Mo2Se3S (P-6m2), (0001) face, terminated by Se over Mo, Se, Se, Mo, Se and Se, from the bulk band edges
functional: HSE
surface electron affinity (EA): 4.72 eV

Sn(SCN)F (Pnma), (011) face, terminated by Sn over NF, from the bulk band edges
functional: r²SCAN+rVV10
surface electron affinity (EA): 2.55 eV

CuZn2GaTe4 (I-42m), (110) surface, ending in CuGaTe2 over Zn2Te2, from the bulk band edges
functional: HSE
surface electron affinity (EA): 3.56 eV

CuNiV4O12 (C2), (100) face, terminated by 4 O over 2 V and O, from the bulk band edges
functional: r²SCAN+U
surface electron affinity (EA): 7.21 eV

AgHg2InS4 (I-42m), (001) face, terminated by half a plane of Hg over 2 S, from the bulk band edges
functional: HSE
surface electron affinity (EA): 5.02 eV

SrCaSeS (R3m), (10-17) face, terminated by half a plane of Se over Sr, from the bulk band edges
functional: HSE
surface electron affinity (EA): 2.55 eV

Sr3Ti2O5F4 (I4/mmm), (101) face, terminated by F over TiO, from the bulk band edges
functional: HSE
surface electron affinity (EA): 4.23 eV

Cd4ZnS3Se2 (Cm), (010) surface, 8.2 Å film
functional: BEEF-vdW
surface electron affinity (EA): 4.45 eV

Na2CrO4 (Cmcm), (010) face, terminated by half a plane of O over Na, from the bulk band edges
functional: r²SCAN
surface electron affinity (EA): 4.25 eV

CaTiF5 (C2/c), (001) face, terminated by half a plane of CaF over F, from the bulk band edges
functional: r²SCAN+U
surface electron affinity (EA): 3.83 eV

wurtzite CdS (P63mc), (10-10) surface, ending in CdS over CdS, from the bulk band edges
functional: HSE
surface electron affinity (EA): 4.49 eV
expt.: CdS (P63mc): surface electron affinity 4.5 eV

Tl2Cu2ZrS4 (C2/m), (010) face, 5.6 Å thin film
functional: GGA-PBEsol
surface electron affinity (EA): 3.74 eV

W(PO4)F (C2/c), (110) face, terminated by half a plane of W over F, from the bulk band edges
functional: r²SCAN+U
surface electron affinity (EA): 4.61 eV

double perovskite Sr2MgMoO6 (I4/m), (101) face, terminated by half a plane of Mg over O, from the bulk band edges
functional: HSE
surface electron affinity (EA): 1.69 eV

CaCo3(P2O7)2 (P21/c), (10-1) face, terminated by half a plane of O over Co, O (out of PO), O, P (out of PO), half a plane of O and O, from the bulk band edges
functional: r²SCAN+U
surface electron affinity (EA): 3.57 eV

BaSi6ON8 (Imm2), (110) face, terminated by half a plane of Ba over N, from the bulk band edges
functional: HSE
surface electron affinity (EA): -0.10 eV

SnGeO4 (Cmmm), (110) face, terminated by O over Sn, from the bulk band edges
functional: HSE
surface electron affinity (EA): 6.45 eV

YCuO3 (Pbcm), (100) face, terminated by YO2 over O, from the bulk band edges
functional: r²SCAN
surface electron affinity (EA): 4.43 eV

Te (R-3), (11-20) face, terminated by Te over Te and Te, from the bulk band edges
functional: HSE
surface electron affinity (EA): 3.97 eV
expt.: Te (P3121): surface electron affinity 4.6 eV

Lu2Si2O7 (P21/c), (011) face, terminated by O over Lu, O and O, from the bulk band edges
functional: HSE
surface electron affinity (EA): 0.84 eV

Ba5Nb2O10 (Cmc21), (010) face, terminated by half a plane of Ba over half a plane of Ba and O, from the bulk band edges
functional: r²SCAN
surface electron affinity (EA): 0.95 eV

Ba4Sn3O10 (I4/mmm), (100) surface, ending in Ba4Sn3O10 over Ba4Sn3O10, from the bulk band edges
functional: HSE
surface electron affinity (EA): 2.43 eV

ZnSO4·H2O (C2/c), (010) face, terminated by half a plane of Zn over 2 O, from the bulk band edges
functional: HSE
surface electron affinity (EA): 2.61 eV

RuSbAs (Pmn21), (011) face, terminated by As over As and Ru, from the bulk band edges
functional: HSE
surface electron affinity (EA): 4.63 eV

Pb2SnSSe2 (P-3m1), (11-20) face, 4.2 Å thin film
functional: DFT-LDA
surface electron affinity (EA): 3.60 eV

Ru2Si3 (Pbcn), (010) face, terminated by Ru over 2 Si and Ru, from the bulk band edges
functional: r²SCAN
surface electron affinity (EA): 4.16 eV

In2HfO5 (Cmcm), (001) face, 10.7 Å thin film
functional: HISS+SOC
surface electron affinity (EA): 3.03 eV

CaZrO3 (R-3c), (10-11) face, terminated by O over Zr, from the bulk band edges
functional: r²SCAN
surface electron affinity (EA): 2.44 eV

ThNI (P4/nmm), sheet, 3L
functional: HSE06+D3(BJ)
surface electron affinity (EA): 2.77 eV

ScSbSe3 (P21/m), (001) face, terminated by Se over Se and Sb, from the bulk band edges
functional: r²SCAN+rVV10
surface electron affinity (EA): 4.60 eV

Cu2HfSe3 (P21/m), sheet, 2 layers
functional: HLE17
surface electron affinity (EA): 5.64 eV

ScGeBiTe4, sheet
functional: DFT-LDA
remark: doubtful
electron affinity (EA): 5.08 eV